First-principles data

Bi1 P1 Sc2 Y2 [I4mm] | r2SCAN (remark: metallic, and in good metals electrons carry most of the heat) | ratio of bulk to shear moduli (K/G): 1.58 | P-wave velocity VP: 4.87 km s⁻¹ | vt: 2.85 km s⁻¹ | average sound velocity: 3.16 km s⁻¹ | TD: 326 K | minimum lattice thermal conductivity: 0.71 W/(m K)
C3 S3 Ta4 Ti2 [C2/c] | HSE06 | calculated SOC-corrected band gap: 0.00 eV
Cu3 Ga4 Ni1 Y2 [P4̄m2] | r2SCAN | dNN(Cu–Ga): 2.38 Å | dNN(Ni–Ga): 2.39 Å | dNN(Y–Cu): 3.11 Å
Ca2 La1 Si4 Zn4 [Immm], neutral missing Ca atom (v_Ca), Ca-rich growth conditions | r2SCAN | unrelaxed defect formation energy: 3.06 eV
W2IrNi [Pmm2], -1.5% uniaxial strain along [100] | PBEsol | lowest optical-branch frequency at the BZ center (negative for an imaginary mode): 94.11 cm⁻¹
Be4 Cl1 H7 [Pmn2₁] | r2SCAN | principal EFG component Vzz at the Cl site: -10.4 ×10²¹ V/m² | asymmetry parameter η of the Cl EFG tensor: 0.48 | modulus of the chlorine nuclear quadrupole coupling e²Qq/h: 20.6 MHz | highest Cl NQR frequency: 10.7 MHz
Hf4AuGa3 [Pmm2] | r2SCAN | N(EF) including spin-orbit coupling: 0.65 per eV per atom
Nb1 Si4 Ti2 V1 [Pmmm], (010) biaxial strain, ε = -1.5% | r2SCAN | D(E) averaged from about 0.2 eV below to about 0.2 eV above EF: 0.459 states/eV per atom | energy relative to the unstrained structure: 7.379 meV per atom | average in-plane stress (tensile positive): -5.686 GPa